Ba₈Ge₂P (space group C2/m, #12) was studied in r2SCAN, where its elastic constant (C44) equals 12.7 GPa, its elastic constant (C55) equals 10.7 GPa, its elastic constant (C66) equals 14.2 GPa, its elastic constant (C15) equals 0.7 GPa, its elastic constant (C25) equals -1.0 GPa and its elastic constant (C35) equals -2.5 GPa.
C₂₁H₃₀AuF₆Sb (space group R3, #146) was studied in r²SCAN+rVV10, where its elastic constant (C11) equals 25.3 GPa, its elastic constant (C12) equals 11.4 GPa, its elastic constant (C13) equals 9.1 GPa, its elastic constant (C33) equals 20.3 GPa, its elastic constant (C44) equals 1.5 GPa and its elastic constant (C14) equals -0.5 GPa.
Sc₆CO₂N₃ (space group C2/m, #12) was studied in r2SCAN, where its elastic constant (C44) equals 151 GPa, its elastic constant (C55) equals 151 GPa, its elastic constant (C66) equals 153 GPa, its elastic constant (C15) equals 5.0 GPa, its elastic constant (C25) equals -3.1 GPa and its elastic constant (C35) equals 1.5 GPa.
Within r2SCAN, ordered In₀.₁₂₅Al₀.₈₇₅N (space group Cm, #8) is found to have an elastic constant (C11) of 368 GPa, an elastic constant (C12) of 104 GPa, an elastic constant (C13) of 107 GPa, an elastic constant (C22) of 367 GPa, an elastic constant (C23) of 132 GPa and an elastic constant (C33) of 373 GPa.
Within r2SCAN, ZrAlSbO₆ (space group P4₂nm, #102) is found to have an elastic constant (C11) of 289 GPa, an elastic constant (C12) of 178 GPa, an elastic constant (C13) of 144 GPa, an elastic constant (C33) of 458 GPa, an elastic constant (C44) of 112 GPa and an elastic constant (C66) of 208 GPa.
CuNbO3F (space group P-1) was studied in r2SCAN, where its elastic constant (C24) equals 15.3 GPa, its elastic constant (C25) equals -1.0 GPa, its elastic constant (C26) equals -57.6 GPa, its elastic constant (C34) equals 40.9 GPa, its elastic constant (C35) equals 28.5 GPa and its elastic constant (C36) equals -23.4 GPa.
γ-phosphorus(V) nitride was studied in r2SCAN, where its elastic constant (C44) equals 74.8 GPa, its elastic constant (C55) equals 124 GPa and its elastic constant (C66) equals 107 GPa.
Within r2SCAN, GaSb₃P₆O₂₄ (space group R3, #146) is found to have an elastic constant (C15) of -3.1 GPa.